Computed values

Formula, Space group, Theory, Volume [Å³/atom]
CoSbO4, #109, r2SCAN+U, 11